When GeC2N4 in Pn-3m, #224 is calculated with SCAN+rVV10, the cell volume (Z = 2) is 320.0 Å³.
We ran DFT (r2SCAN) on chlorapatite (Ca5P3O12Cl) in P6_3/m, #176 and found that its cell volume (Z = 2) is 544.7 Å³ and its volume per atom is 12.97 Å³.
When Fe4TiS4 in I4/m, #87 is calculated with DFT-PBEsol, the cell volume (18 atoms) is 233.1 Å³.
When Na3Al2F9 in R-3m is calculated with DFT (r2SCAN), the cell volume (hexagonal axes, Z = 3) is 464.9 Å³ and the volume per atom is 11.07 Å³.
When Ga2Al2Cu7 in P-6m2, #187 is calculated with MACE-MPA-0 (machine-learned potential), the cell volume is 149.9 Å³ and the number of atoms in the cell is 11.
When Ge4Te3SSe4 in P1, #1 is calculated with rev-vdW-DF2, the cell volume is 353.1 Å³, the number of formula units Z is 1 and the volume per atom is 29.43 Å³.
When Ag2SnSe3 in Imm2 is calculated with DFT-PBEsol, the cell volume (12 atoms) is 323.4 Å³.
When W7In8Se15S7 in P3, #143 is calculated with DFT (r2SCAN), the cell volume is 976.1 Å³ and the number of atoms in the cell is 37.
When Sn2Hg4SiGeAs8 in Amm2, #38 is calculated with PET-MAD-S 1.6 (machine-learned potential), the cell volume is 852.2 Å³ and the number of atoms in the cell is 32.
We ran DFT (LDA) on PtGe in R-3m, #166 and found that its cell volume (hexagonal axes, Z = 6) is 243.5 Å³ and its volume per atom is 20.29 Å³.
When BiAl3O6 in P-3 is calculated with r2SCAN+rVV10, the cell volume (Z = 2) is 226.8 Å³.
When TaAl2PO8 in P2, #3 is calculated with DFT-PBE, the cell volume is 110.9 Å³ and the number of atoms in the cell is 12.
When TaFeCa2O6 in P4/mmm, #123 is calculated with DFT-PBEsol (remark: doubtful), the cell volume is 116.7 Å³ and the number of formula units Z is 1.
When Ir2GeB2 in I4/mmm, #139 is calculated with PET-OMAD-S (machine-learned potential), the cell volume (Z = 2) is 115.1 Å³.
When Ta3Co7FeAl in P3m1 is calculated with SOGGA, the cell volume is 143.0 Å³, the number of formula units Z is 1 and the volume per atom is 11.92 Å³.
When SnBaNa2Cl6 in R3, #146 is calculated with r2SCAN+rVV10, the cell volume (hexagonal axes) is 838.6 Å³ and the number of formula units Z is 3.
When Al2PSb in R3m, #160 is calculated with DFT (r2SCAN), the cell volume (hexagonal axes, 12 atoms) is 297.0 Å³.
When Zn2AuZr in P4/mmm, #123 is calculated with DFT (r2SCAN), the cell volume is 69.00 Å³, the number of atoms in the cell is 4 and the volume per atom is 17.25 Å³.
When ZrICl in Cm, #8 is calculated with PET-OMat-S+D3(BJ) (machine-learned potential), the cell volume is 328.7 Å³ and the number of atoms in the cell is 12.
We ran DFT (r2SCAN) on Ca3Rh2Zn in R-3c and found that its cell volume (hexagonal axes, 36 atoms) is 869.4 Å³.
We ran DFT-PBEsol on PdAl4Si in P4/mmm and found that its cell volume (6 atoms) is 104.0 Å³.
When BiLi2SbSe4 in P2/m, #10 is calculated with rev-vdW-DF2, the cell volume is 193.3 Å³ and the number of atoms in the cell is 8.
We ran DFT-PBEsol on WVC in Pmn2_1, #31 and found that its cell volume is 68.60 Å³ and its number of formula units Z is 2.
We ran PET-OMat-S (machine-learned potential) on Cu3FeHf4 in Pmmm, #47 and found that its cell volume (8 atoms) is 132.3 Å³ and its volume per atom is 16.54 Å³.